First-principles data

Calculations on Sc2MnAl3 (space group P6_3/mmc, no. 194) with r²SCAN yield a site-projected magnetic moment of Sc of -0.04 Bohr magnetons, a site-projected magnetic moment of Mn of 3.48 Bohr magnetons and a site-projected magnetic moment of Al of -0.04 Bohr magnetons.